Q: What does r²SCAN give for orthorhombic LuPdGe in Imm2?
A: The 44 component of the elastic stiffness tensor in Voigt notation is 43.9 GPa, the 55 component of the elastic stiffness tensor in Voigt notation is 61.0 GPa and the 66 component of the elastic stiffness tensor in Voigt notation is 44.3 GPa.

Task: estimate the r²SCAN result for tetragonal CuAgAu6 in P4/mmm.
Answer: 11 component of the elastic stiffness tensor in Voigt notation 164 GPa, 12 component of the elastic stiffness tensor in Voigt notation 135 GPa, 13 component of the elastic stiffness tensor in Voigt notation 140 GPa, 33 component of the elastic stiffness tensor in Voigt notation 167 GPa, 44 component of the elastic stiffness tensor in Voigt notation 36.7 GPa and 66 component of the elastic stiffness tensor in Voigt notation 27.2 GPa

Q: What does r²SCAN give for MnCoB3 in Cmcm?
A: The 11 component of the elastic stiffness tensor in Voigt notation is 348 GPa, the 12 component of the elastic stiffness tensor in Voigt notation is 145 GPa, the 13 component of the elastic stiffness tensor in Voigt notation is 140 GPa, the 22 component of the elastic stiffness tensor in Voigt notation is 566 GPa, the 23 component of the elastic stiffness tensor in Voigt notation is 133 GPa and the 33 component of the elastic stiffness tensor in Voigt notation is 514 GPa.

Task: estimate the r2SCAN+rVV10 result for triclinic C12H22Er2O23 in P1.
Answer: 44 component of the elastic stiffness tensor in Voigt notation 13.5 GPa, 55 component of the elastic stiffness tensor in Voigt notation 15.6 GPa, 66 component of the elastic stiffness tensor in Voigt notation 19.9 GPa, 14 component of the elastic stiffness tensor in Voigt notation 1.9 GPa, 15 component of the elastic stiffness tensor in Voigt notation 3.3 GPa and 16 component of the elastic stiffness tensor in Voigt notation 0.2 GPa

Task: estimate the r2SCAN+U result for alpha-Mn2V2O7.
Answer: 44 component of the elastic stiffness tensor in Voigt notation 30.4 GPa, 55 component of the elastic stiffness tensor in Voigt notation 34.6 GPa, 66 component of the elastic stiffness tensor in Voigt notation 30.9 GPa, 14 component of the elastic stiffness tensor in Voigt notation -3.0 GPa, 15 component of the elastic stiffness tensor in Voigt notation -1.2 GPa and 16 component of the elastic stiffness tensor in Voigt notation -1.8 GPa

Task: estimate the r²SCAN result for trigonal Cr2Al in P-3m1.
Answer: 11 component of the elastic stiffness tensor in Voigt notation 278 GPa, 12 component of the elastic stiffness tensor in Voigt notation 38.7 GPa, 13 component of the elastic stiffness tensor in Voigt notation 11.6 GPa, 33 component of the elastic stiffness tensor in Voigt notation 298 GPa, 44 component of the elastic stiffness tensor in Voigt notation 96.2 GPa and 14 component of the elastic stiffness tensor in Voigt notation -41.6 GPa

Task: estimate the r²SCAN result for Sr2RhIr3Ga4 in P-4m2.
Answer: 11 component of the elastic stiffness tensor in Voigt notation 176 GPa, 12 component of the elastic stiffness tensor in Voigt notation 77.6 GPa, 13 component of the elastic stiffness tensor in Voigt notation 102 GPa, 33 component of the elastic stiffness tensor in Voigt notation 168 GPa, 44 component of the elastic stiffness tensor in Voigt notation 41.4 GPa and 66 component of the elastic stiffness tensor in Voigt notation 40.1 GPa

Q: What does r²SCAN give for GdPS in Pnma?
A: The 44 component of the elastic stiffness tensor in Voigt notation is 43.4 GPa, the 55 component of the elastic stiffness tensor in Voigt notation is 43.4 GPa and the 66 component of the elastic stiffness tensor in Voigt notation is 47.6 GPa.

Task: estimate the r²SCAN result for monoclinic Sr3Mg7Sn4 in C2/m.
Answer: 44 component of the elastic stiffness tensor in Voigt notation 35.4 GPa, 55 component of the elastic stiffness tensor in Voigt notation 22.7 GPa, 66 component of the elastic stiffness tensor in Voigt notation 32.2 GPa, 15 component of the elastic stiffness tensor in Voigt notation -2.1 GPa, 25 component of the elastic stiffness tensor in Voigt notation -0.3 GPa and 35 component of the elastic stiffness tensor in Voigt notation 0.7 GPa

Q: What does r2SCAN+rVV10 give for monoclinic MgInF3 in C2/m?
A: The 44 component of the elastic stiffness tensor in Voigt notation is 11.3 GPa, the 55 component of the elastic stiffness tensor in Voigt notation is 6.7 GPa, the 66 component of the elastic stiffness tensor in Voigt notation is 19.8 GPa, the 15 component of the elastic stiffness tensor in Voigt notation is -2.8 GPa, the 25 component of the elastic stiffness tensor in Voigt notation is 6.3 GPa and the 35 component of the elastic stiffness tensor in Voigt notation is 4.3 GPa.

Q: What does r²SCAN give for rhombohedral ordered LaMg1.5Zn0.5 in R-3m?
A: The 11 component of the elastic stiffness tensor in Voigt notation is 74.1 GPa, the 12 component of the elastic stiffness tensor in Voigt notation is 22.2 GPa, the 13 component of the elastic stiffness tensor in Voigt notation is 25.8 GPa, the 33 component of the elastic stiffness tensor in Voigt notation is 73.7 GPa, the 44 component of the elastic stiffness tensor in Voigt notation is 22.1 GPa and the 14 component of the elastic stiffness tensor in Voigt notation is 3.3 GPa.

Q: What does r²SCAN give for Hf2Se3 in R-3?
A: The 15 component of the elastic stiffness tensor in Voigt notation is -5.3 GPa.

Task: estimate the r²SCAN result for monoclinic Sc3Pd2Ga4 in C2/m.
Answer: 46 component of the elastic stiffness tensor in Voigt notation -5.1 GPa

Q: What does r²SCAN give for monoclinic W4B3 in C2/m?
A: The 46 component of the elastic stiffness tensor in Voigt notation is 30.5 GPa.

Q: What does r2SCAN+rVV10 give for monoclinic GaSbTe3 in P21/m?
A: The 46 component of the elastic stiffness tensor in Voigt notation is -1.7 GPa.

Task: estimate the r2SCAN+rVV10 result for tetragonal Sr2CoIrSi2 in P-4m2.
Answer: 11 component of the elastic stiffness tensor in Voigt notation 147 GPa, 12 component of the elastic stiffness tensor in Voigt notation 36.8 GPa, 13 component of the elastic stiffness tensor in Voigt notation 20.4 GPa, 33 component of the elastic stiffness tensor in Voigt notation 34.1 GPa, 44 component of the elastic stiffness tensor in Voigt notation 22.7 GPa and 66 component of the elastic stiffness tensor in Voigt notation 69.4 GPa

Task: estimate the r²SCAN result for monoclinic BaCa5Au6 in P2/m.
Answer: 44 component of the elastic stiffness tensor in Voigt notation 15.1 GPa, 55 component of the elastic stiffness tensor in Voigt notation 18.7 GPa, 66 component of the elastic stiffness tensor in Voigt notation 20.3 GPa, 15 component of the elastic stiffness tensor in Voigt notation -0.3 GPa, 25 component of the elastic stiffness tensor in Voigt notation 0.1 GPa and 35 component of the elastic stiffness tensor in Voigt notation 0.2 GPa

Q: What does r²SCAN give for cubic YNbFe4 in F-43m?
A: The 11 component of the elastic stiffness tensor in Voigt notation is 198 GPa, the 12 component of the elastic stiffness tensor in Voigt notation is 78.7 GPa and the 44 component of the elastic stiffness tensor in Voigt notation is 76.9 GPa.

Task: estimate the r²SCAN result for tetragonal Hf2MnCoIr2Al2 in P-4m2.
Answer: 11 component of the elastic stiffness tensor in Voigt notation 300 GPa, 12 component of the elastic stiffness tensor in Voigt notation 79.9 GPa, 13 component of the elastic stiffness tensor in Voigt notation 148 GPa, 33 component of the elastic stiffness tensor in Voigt notation 220 GPa, 44 component of the elastic stiffness tensor in Voigt notation 113 GPa and 66 component of the elastic stiffness tensor in Voigt notation 53.4 GPa

Task: estimate the r²SCAN result for tetragonal NiRh2Ir in I4/mmm.
Answer: 11 component of the elastic stiffness tensor in Voigt notation 410 GPa, 12 component of the elastic stiffness tensor in Voigt notation 214 GPa, 13 component of the elastic stiffness tensor in Voigt notation 207 GPa, 33 component of the elastic stiffness tensor in Voigt notation 460 GPa, 44 component of the elastic stiffness tensor in Voigt notation 196 GPa and 66 component of the elastic stiffness tensor in Voigt notation 196 GPa

Task: estimate the r²SCAN result for Ca3NbO6 in R-3.
Answer: 11 component of the elastic stiffness tensor in Voigt notation 177 GPa, 12 component of the elastic stiffness tensor in Voigt notation 78.2 GPa, 13 component of the elastic stiffness tensor in Voigt notation 82.8 GPa, 33 component of the elastic stiffness tensor in Voigt notation 143 GPa, 44 component of the elastic stiffness tensor in Voigt notation 30.7 GPa and 14 component of the elastic stiffness tensor in Voigt notation 1.6 GPa

Q: What does r²SCAN give for orthorhombic Ga8Ge in Fmmm (remark: elastically unstable)?
A: The 44 component of the elastic stiffness tensor in Voigt notation is -6.9 GPa, the 55 component of the elastic stiffness tensor in Voigt notation is 23.1 GPa and the 66 component of the elastic stiffness tensor in Voigt notation is 5.5 GPa.

Task: estimate the r²SCAN result for orthorhombic Mo2RhPt in Pmm2.
Answer: 11 component of the elastic stiffness tensor in Voigt notation 559 GPa, 12 component of the elastic stiffness tensor in Voigt notation 159 GPa, 13 component of the elastic stiffness tensor in Voigt notation 161 GPa, 22 component of the elastic stiffness tensor in Voigt notation 574 GPa, 23 component of the elastic stiffness tensor in Voigt notation 184 GPa and 33 component of the elastic stiffness tensor in Voigt notation 508 GPa

Q: What does r²SCAN give for Sr2ScAlS5 in Cmc21?
A: The 44 component of the elastic stiffness tensor in Voigt notation is 26.4 GPa, the 55 component of the elastic stiffness tensor in Voigt notation is 40.3 GPa and the 66 component of the elastic stiffness tensor in Voigt notation is 36.0 GPa.